Simulation summary

PdPt [Amm2], in the unit cell of NiPt | PBEsol+DMFT | γel: 8.154 mJ/(mol K²)
AgFe2Ni9 [P4/mmm] | r²SCAN | energy above the convex hull: 88 meV per atom | cohesive energy (E_coh): 4.51 eV per atom | DOS at the Fermi level: 0.64 per eV per atom | Sommerfeld parameter γ from the bare DOS at EF: 18.1 mJ/(mol K²) | mass density: 9.18 g/cm^3
AlNb [P-6m2] | r²SCAN | lowest zone-centre optic mode frequency (negative when imaginary): 177.4 cm⁻¹ | linear CTE α_avg (300 K): 6.904 ×10⁻⁶ K⁻¹ | basal-plane linear expansion coefficient α⊥ at 300 K: 7.556 ×10⁻⁶ K⁻¹ | linear thermal expansion coefficient parallel to the c axis at 300 K: 5.601 ×10⁻⁶ K⁻¹ | Grüneisen constant γ at 300 K: 1.366 | isobaric heat capacity Cp at T = 300 K: 46.68 J/(mol K)
BBa2Ga2Ir2 [C2/m] | r²SCAN | energy above the convex hull: 0.0 meV per atom | cohesive energy (E_coh): 4.92 eV per atom | DOS at the Fermi level: 0.53 per eV per atom | Sommerfeld parameter γ from the bare DOS at EF: 8.75 mJ/(mol K²) | mass density: 8.03 g/cm^3 | heat of formation with spin-orbit effects included: -0.599 eV per atom
La3Ni2Pt6Rh [R-3m] | r²SCAN | energy above the convex hull: 10 meV per atom | cohesive energy (E_coh): 5.94 eV per atom | DOS at the Fermi level: 0.59 per eV per atom | Sommerfeld parameter γ from the bare DOS at EF: 16.7 mJ/(mol K²) | mass density: 13.68 g/cm^3 | heat of formation with spin-orbit effects included: -0.880 eV per atom
Ag2Au3Cu3 [Immm] | r²SCAN | energy above the convex hull: 43 meV per atom | cohesive energy (E_coh): 3.48 eV per atom | DOS at the Fermi level: 0.27 per eV per atom | Sommerfeld parameter γ from the bare DOS at EF: 5.12 mJ/(mol K²) | mass density: 13.58 g/cm^3 | heat of formation with spin-orbit effects included: -0.025 eV per atom
La3MnN5 [I4/mcm] | r²SCAN | energy above the convex hull: 0.0 meV per atom | cohesive energy (E_coh): 5.57 eV per atom | DOS at the Fermi level: 0.36 per eV per atom | Sommerfeld parameter γ from the bare DOS at EF: 7.56 mJ/(mol K²) | mass density: 6.81 g/cm^3
FePtSnO6 [P42nm] | r²SCAN+U | energy above the convex hull: 54 meV per atom | DOS at the Fermi level: 0.24 per eV per atom | Sommerfeld parameter γ from the bare DOS at EF: 5.04 mJ/(mol K²) | mass density: 7.66 g/cm^3 | heat of formation with spin-orbit effects included: -1.329 eV per atom
ordered LaSe0.25S0.75 [Pm-3m] | r²SCAN+rVV10 | energy above the convex hull: 17 meV per atom | cohesive energy (E_coh): 6.01 eV per atom | DOS at the Fermi level: 0.58 per eV per atom | Sommerfeld parameter γ from the bare DOS at EF: 2.74 mJ/(mol K²) | mass density: 5.84 g/cm^3
AlCrCu [P4/nmm] | r²SCAN | energy above the convex hull: 59 meV per atom | cohesive energy (E_coh): 3.80 eV per atom | DOS at the Fermi level: 0.49 per eV per atom | Sommerfeld parameter γ from the bare DOS at EF: 3.48 mJ/(mol K²) | mass density: 6.18 g/cm^3
AmCsSe2 [R-3m] | r²SCAN+rVV10 | energy above the convex hull: 0.0 meV per atom | cohesive energy (E_coh): 3.97 eV per atom | DOS at the Fermi level: 0.66 per eV per atom | Sommerfeld parameter γ from the bare DOS at EF: 6.20 mJ/(mol K²) | mass density: 6.59 g/cm^3 | heat of formation with spin-orbit effects included: -1.800 eV per atom
TaNbN [P4/nmm] | PBEsol+DMFT | γel: 4.323 mJ/(mol K²)
Au2Zr3 [P4/mmm] | r²SCAN | energy above the convex hull: 78 meV per atom | cohesive energy (E_coh): 5.22 eV per atom | DOS at the Fermi level: 0.84 per eV per atom | Sommerfeld parameter γ from the bare DOS at EF: 9.95 mJ/(mol K²) | mass density: 10.84 g/cm^3 | heat of formation with spin-orbit effects included: -0.463 eV per atom
Al2Br8Ti [C2/c] | r²SCAN+U+rVV10 | constant-volume heat capacity at 50 K: 125 J/(mol K) | constant-volume heat capacity at 100 K: 189 J/(mol K) | constant-volume heat capacity at 200 K: 239 J/(mol K) | constant-volume heat capacity at 298 K: 255 J/(mol K) | constant-volume heat capacity at 600 K: 270 J/(mol K) | constant-volume heat capacity at 1000 K: 273 J/(mol K)
Ti3Co2Cu [P-3m1], (10-10) surface, 10.9 Å film | PBEsol+DMFT | γel: 23.730 mJ/(mol K²)
Ga2Pt9Y [P4/mmm] | r²SCAN | energy above the convex hull: 21 meV per atom | cohesive energy (E_coh): 5.73 eV per atom | DOS at the Fermi level: 0.62 per eV per atom | Sommerfeld parameter γ from the bare DOS at EF: 17.6 mJ/(mol K²) | mass density: 17.49 g/cm^3 | heat of formation with spin-orbit effects included: -0.614 eV per atom